First-principles data

crystal & symmetry & method & result \\
\hline
Ca12MgZn5 & Immm & r2SCAN meta-GGA & average Bader charge of Ca 1.13 e; average Bader charge of Mg -2.61 e; average Bader charge of Zn -2.19 e \\
Sc2WRuC3 & Cm & r2SCAN meta-GGA & average Bader charge of Sc 1.69 e; average Bader charge of W 1.12 e; average Bader charge of Ru 0.24 e; average Bader charge of C -1.58 e \\
CeAg2UO2Se2 & P4mm & r2SCAN meta-GGA & average Bader charge of Ag 0.23 e; average Bader charge of Ce 2.00 e; average Bader charge of U 2.15 e; average Bader charge of O -1.34 e; average Bader charge of Se -0.97 e \\
La2TiRh3Ge4 & P-4m2 & r2SCAN meta-GGA & average Bader charge of La 1.57 e; average Bader charge of Ti 1.30 e; average Bader charge of Rh -0.97 e; average Bader charge of Ge -0.38 e \\
Ba12Rh2Au5 & C2/m & r2SCAN meta-GGA & average Bader charge of Ba 0.98 e; average Bader charge of Rh -1.77 e; average Bader charge of Au -1.64 e \\
ZrCu2Zn3 & P63/mmc & r2SCAN meta-GGA & average Bader charge of Zr 1.57 e; average Bader charge of Cu -0.64 e; average Bader charge of Zn -0.10 e \\
In8Ga6Sn & R-3 & r2SCAN meta-GGA & average Bader charge of In 0.11 e; average Bader charge of Ga -0.12 e; average Bader charge of Sn -0.19 e \\
ordered BaTe0.5S0.5 & R3m & r²SCAN+rVV10 & average Bader charge of Ba 1.42 e; average Bader charge of Te -1.37 e; average Bader charge of S -1.47 e \\
Tl3AsBr6 & P21/c & r²SCAN+rVV10 & average Bader charge of Tl 0.70 e; average Bader charge of As 1.06 e; average Bader charge of Br -0.52 e \\
CoIn2Se4 & I-4 & r²SCAN+rVV10 & average Bader charge of Co 0.79 e; average Bader charge of In 1.11 e; average Bader charge of Se -0.75 e \\
V2Fe5 & I4/mmm & r2SCAN meta-GGA & average Bader charge of V 0.47 e; average Bader charge of Fe -0.19 e \\
K3Sr2BiO6 & C2/m & r2SCAN meta-GGA & average Bader charge of K 0.82 e; average Bader charge of Sr 1.57 e; average Bader charge of Bi 2.44 e; average Bader charge of O -1.34 e \\
Rb3K2OsO6 & C2/m & r2SCAN meta-GGA & average Bader charge of Rb 0.83 e; average Bader charge of K 0.83 e; average Bader charge of Os 2.72 e; average Bader charge of O -1.15 e \\
V2CrFe & Fm-3m & r2SCAN meta-GGA & average Bader charge of V 0.64 e; average Bader charge of Cr -0.34 e; average Bader charge of Fe -0.93 e \\
Ti6Pd5Ge & Cmmm & r2SCAN meta-GGA & average Bader charge of Ti 1.24 e; average Bader charge of Pd -1.28 e; average Bader charge of Ge -1.01 e \\
FrYS4 & P4/nbm & r²SCAN+rVV10 & average Bader charge of Fr 0.82 e; average Bader charge of Y 2.00 e; average Bader charge of S -0.70 e \\
Eu(NH3)2Br2 & C2/m & r²SCAN+rVV10 & average Bader charge of Eu 1.57 e; average Bader charge of N -1.21 e; average Bader charge of H 0.40 e; average Bader charge of Br -0.77 e \\
Mg3Ag2Al & Fd-3m & r2SCAN meta-GGA & average Bader charge of Mg 1.41 e; average Bader charge of Ag -2.47 e; average Bader charge of Al 0.70 e \\
Ti5TaRh2 & I4/mmm & r2SCAN meta-GGA & average Bader charge of Ti 0.97 e; average Bader charge of Ta -0.97 e; average Bader charge of Rh -1.95 e \\
TaAu4Zn5 & P4/mmm & r2SCAN meta-GGA & average Bader charge of Ta 0.55 e; average Bader charge of Au -0.59 e; average Bader charge of Zn 0.36 e \\
In3Sn2Bi2 & Immm & r²SCAN+rVV10 & average Bader charge of In 0.16 e; average Bader charge of Sn -0.06 e; average Bader charge of Bi -0.18 e \\
Ba2GaAsTe5 & Cmc21 & r²SCAN+rVV10 & average Bader charge of Ba 1.39 e; average Bader charge of Ga 0.69 e; average Bader charge of As 0.29 e; average Bader charge of Te -0.75 e \\
MnFe2Ru & I4/mmm & r2SCAN meta-GGA & average Bader charge of Mn 0.51 e; average Bader charge of Fe 0.17 e; average Bader charge of Ru -0.85 e \\
Ti2Ni2Pd2InAl & P-4m2 & r2SCAN meta-GGA & average Bader charge of Ti 1.45 e; average Bader charge of Ni -0.88 e; average Bader charge of Pd -1.47 e; average Bader charge of In 0.16 e; average Bader charge of Al 1.62 e \\
Y2ThRu3 & P-3m1 & r2SCAN meta-GGA & average Bader charge of Y 1.55 e; average Bader charge of Th 1.31 e; average Bader charge of Ru -1.47 e \\
AgP3S6 & P2/c & r²SCAN+rVV10 & average Bader charge of Ag 0.47 e; average Bader charge of P 1.18 e; average Bader charge of S -0.67 e \\
SrCuNb2O6F & I-4m2 & r2SCAN meta-GGA & average Bader charge of Sr 1.68 e; average Bader charge of Cu 0.84 e; average Bader charge of Nb 2.81 e; average Bader charge of O -1.21 e; average Bader charge of F -0.86 e \\
C30H22Cl2N2O4Pt & P-1 & r²SCAN+rVV10 & average Bader charge of N -1.11 e; average Bader charge of H 0.15 e; average Bader charge of Pt 0.63 e; average Bader charge of C 0.14 e; average Bader charge of O -1.20 e; average Bader charge of Cl -0.55 e \\
PbO & Cmce & r²SCAN+rVV10 & average Bader charge of Pb 1.24 e; average Bader charge of O -1.24 e \\
C2H6CuISe & P21/c & r²SCAN+rVV10 & average Bader charge of Cu 0.36 e; average Bader charge of C -0.24 e; average Bader charge of H 0.07 e; average Bader charge of Se 0.20 e; average Bader charge of I -0.49 e \\
Hf4Pd15Au & P4/mmm & r2SCAN meta-GGA & average Bader charge of Hf 1.85 e; average Bader charge of Pd -0.48 e; average Bader charge of Au -0.23 e \\
Sr2CeBiO6 & P21/c & r2SCAN meta-GGA & average Bader charge of Sr 1.62 e; average Bader charge of Ce 2.30 e; average Bader charge of Bi 2.17 e; average Bader charge of O -1.29 e \\